Computed values

CoPt6In (space group P4/mmm) by PBEsol (remark: not the ground state) => unit-cell volume 120.2 Å³, number of formula units Z 1